First-principles data

Crystal & Symmetry & Theory & Remark & Result \\
\hline
SrVSbO6 & Cm & DFT-r2SCAN & - & unit-cell volume (18 atoms) 250.4 Å³ \\
Ta4NbMo & P4/mmm & DFT-r2SCAN & - & unit cell volume 105.7 Å³; number of atoms in the cell 6 \\
normal spinel Mg2SnO4 & Fd-3m & PBE+D3(BJ) & - & unit cell volume (Z = 8) 636.5 Å³ \\
cubic perovskite PbSnO3 & Pm-3m & PET-OMat-S (machine-learned potential) & - & volume of the conventional unit cell 70.30 Å³; number of atoms in the cell 5 \\
Li2Yb8O9 & P-31m & DFT-r2SCAN & - & unit cell volume (19 atoms) 245.5 Å³ \\
Pb2SnTiO6 & Pmm2 & DFT-PBEsol & - & cell volume V (Z = 1) 131.5 Å³; volume per atom 13.15 Å³ \\
ordered Mg0.2Zn0.8O & R-3m & MACE-MPA-0 (machine-learned potential) & - & conventional cell volume (hexagonal axes, 30 atoms) 302.4 Å³ \\
Rb3Sm(BO3)2 & P-3m1 & DFT-r2SCAN & - & volume of the unit cell 198.8 Å³; number of formula units Z 1 \\
Ba2Cu & I4/mmm & r2SCAN+rVV10 & - & cell volume V 233.9 Å³; number of formula units Z 2 \\
C10Br8 & P21/c & rVV10 & doubtful: it relaxed to a cell whose proportions differ from the given one's by over 8% & volume of the conventional unit cell (36 atoms) 740.6 Å³; volume per atom 20.57 Å³ \\
GaAlAs2 & Pmc21 & PET-MAD-S 1.6 (machine-learned potential) & - & cell volume 183.2 Å³; number of atoms in the cell 8 \\
T′-La2CuO4 & I4/mmm & BEEF-vdW & - & volume of the unit cell (Z = 2) 207.7 Å³ \\
In3AlSb4 & Pm & revPBE0 & - & unit cell volume 271.7 Å³; number of formula units Z 1 \\
ZrCuAl & Imma & PET-OMAD-S (machine-learned potential) & - & unit-cell volume (Z = 4) 190.5 Å³ \\
HfZnIn & P63/mmc & MACE-MPA-0 (machine-learned potential) & - & unit cell volume 114.9 Å³; number of formula units Z 2 \\
Ti2Ni4ZnAl & P-3m1 & DFT (LDA) & - & unit cell volume (8 atoms) 99.31 Å³ \\
fcc Al & - & DFT (LDA) & - & unit cell volume (4 atoms) 63.32 Å³ \\
RuCoSi4 & R-3m & MACE-MPA-0 (machine-learned potential) & - & unit cell volume (hexagonal axes, Z = 3) 252.8 Å³ \\
Sr2(VO)3(SeO3)5 & Pnma & revPBE & it relaxed far from the starting structure & volume of the unit cell (Z = 4) 1833 Å³; volume per atom 16.37 Å³ \\
vacancy-ordered double perovskite Cs2GeCl6 & Fm-3m & DFT (LDA) & - & unit cell volume (36 atoms) 961.0 Å³ \\
Al2Se3 & P3m1 & r2SCAN+rVV10 & - & volume of the unit cell 114.8 Å³; number of formula units Z 1 \\
C14H10ClN3S2 & P21 & r2SCAN+rVV10 & - & volume of the unit cell 666.6 Å³; number of formula units Z 2 \\
Sb2Se2Te & R-3m & PET-OMat-S+D3(BJ) (machine-learned potential) & - & unit cell volume (hexagonal axes) 422.8 Å³; number of atoms in the cell 15; volume per atom 28.19 Å³ \\
Sb2O2(SO4) & C2 & r2SCAN+D4 & - & unit cell volume 277.7 Å³; number of formula units Z 2; volume per atom 15.43 Å³ \\
CoAlSn & I4mm & DFT-r2SCAN & - & volume of the conventional unit cell (6 atoms) 92.17 Å³ \\
C15H17FN2O2 & P-1 & r2SCAN+rVV10 & - & cell volume V 650.5 Å³; number of formula units Z 2 \\
CsV2F6 & Imma & r2SCAN+U & - & cell volume V (36 atoms) 578.5 Å³ \\
ordered In0.2Ga0.2Al0.6Sb & Cm & DFT-PBEsol & - & cell volume V 603.2 Å³; number of atoms in the cell 20; volume per atom 30.16 Å³ \\
NaYCu2O4 & Cmmm & r2SCAN+rVV10 & - & conventional cell volume 362.6 Å³; number of atoms in the cell 32 \\
MnZn3Cr8O16 & C222 & PBE+U & - & unit cell volume 614.9 Å³; number of atoms in the cell 56; volume per atom 10.98 Å³ \\
TiTa & P21/m & DFT-PBEsol & - & cell volume (Z = 2) 68.54 Å³ \\
Ca2InSbO6 & C2/m & DFT (LDA) & - & cell volume V (20 atoms) 249.9 Å³ \\